{"formula": "K₂InGaSn₄", "sg": "#4", "xc": "r²SCAN+rVV10", "net magnetic moment per formula unit [μB]": 0.00}
{"formula": "YAu₈", "sg": "#139", "xc": "r²SCAN", "net magnetic moment per formula unit [μB]": 0.00}
{"formula": "β-cuprous mercuric iodide", "sg": "#121", "xc": "r²SCAN", "net magnetic moment per formula unit [μB]": 0.00}
{"formula": "AcPdBiSb", "sg": "#129", "xc": "r²SCAN", "net magnetic moment per formula unit [μB]": 0.00}
{"formula": "YMg₁₅", "sg": "#156", "xc": "r²SCAN", "net magnetic moment per formula unit [μB]": 0.00}
{"formula": "T1-pentamolybdenum trisilicide", "xc": "RPBE", "net magnetic moment per formula unit [μB]": 0.00}
{"formula": "Heusler Co₂VGa", "xc": "r²SCANh", "net magnetic moment per formula unit [μB]": 2.0}
{"formula": "CsTl2FeF6", "sg": "Fm-3m", "xc": "r²SCAN", "remark": "another spin order may be lower", "net magnetic moment per formula unit [μB]": 5.0}
{"formula": "Re₂Ni₂Ir", "sg": "#63", "xc": "r²SCAN", "net magnetic moment per formula unit [μB]": 0.00}
{"formula": "Ti₃MoSe₆", "sg": "#148", "xc": "HSE", "remark": "doubtful", "net magnetic moment per formula unit [μB]": 0.00}
{"formula": "PrOs₂Si₂", "sg": "#139", "xc": "r²SCAN", "remark": "4f moments left out", "net magnetic moment per formula unit [μB]": 0.00}
{"formula": "ZnBe2Pt2S5", "sg": "I-4m2", "xc": "HSEsol", "net magnetic moment per formula unit [μB]": 0.00}
{"formula": "NiPtF6", "sg": "P312", "xc": "TPSS", "remark": "another spin order may be lower", "net magnetic moment per formula unit [μB]": 2.02}
{"formula": "KTi₄Ta₁₄Re₁₆Bi₄", "sg": "#123", "xc": "r²SCAN", "net magnetic moment per formula unit [μB]": 0.00}
{"formula": "NaSrBiI2", "sg": "I4/mmm", "xc": "r²SCAN+rVV10", "net magnetic moment per formula unit [μB]": 0.00}
{"formula": "ScInTe3", "sg": "Cmc21", "xc": "vdW-DF-cx", "net magnetic moment per formula unit [μB]": 0.00}
{"formula": "LaCoZn", "sg": "#62", "xc": "GGA-PBE", "net magnetic moment per formula unit [μB]": 0.00}
{"formula": "Cr₂Mn₂Al", "sg": "#166", "xc": "r²SCAN", "net magnetic moment per formula unit [μB]": 0.00}
{"formula": "CaIrSn₂", "sg": "#63", "xc": "GGA-PBE", "net magnetic moment per formula unit [μB]": 0.00}
{"formula": "barium metasilicate (BaSiO₃)", "sg": "#2", "xc": "r²SCAN", "net magnetic moment per formula unit [μB]": 0.00}
{"formula": "Na₆OS₂", "sg": "#148", "xc": "r²SCAN", "net magnetic moment per formula unit [μB]": 0.00}
{"formula": "Zn2CoCl6", "sg": "C2/c", "xc": "r²SCAN+U+rVV10", "net magnetic moment per formula unit [μB]": 0.00}
{"formula": "Li₂Ca₂NdLuF₁₂", "sg": "#143", "xc": "r²SCAN0", "remark": "4f moments left out", "net magnetic moment per formula unit [μB]": 0.00}
{"formula": "Co₃BN₃", "sg": "#123", "xc": "r²SCAN", "remark": "not the ground state", "net magnetic moment per formula unit [μB]": 6.53}
{"formula": "CrNb5O6", "sg": "P4/mmm", "xc": "GGA-PBEsol", "net magnetic moment per formula unit [μB]": 0.00}
{"formula": "Ba₂InO₃Cl", "sg": "#129", "xc": "r²SCAN+rVV10", "net magnetic moment per formula unit [μB]": 0.00}
{"formula": "CdBe₄Te₅", "sg": "#82", "xc": "r²SCAN+rVV10", "net magnetic moment per formula unit [μB]": 0.00}
{"formula": "AlTiO₃", "sg": "#155", "xc": "r²SCAN", "remark": "the magnetic order is undecided", "net magnetic moment per formula unit [μB]": 0.00}
{"formula": "RbKCuF₄", "sg": "#63", "xc": "r²SCAN+U", "net magnetic moment per formula unit [μB]": 0.00}
{"formula": "Ge2SiSe6", "sg": "C2/c", "xc": "r²SCAN+rVV10", "net magnetic moment per formula unit [μB]": 0.00}
{"formula": "La₂FeO₂S₂", "sg": "#72", "xc": "r²SCAN", "net magnetic moment per formula unit [μB]": 0.00}
{"formula": "Pd₅Ag₂Si₃", "sg": "#11", "xc": "r²SCAN", "net magnetic moment per formula unit [μB]": 0.00}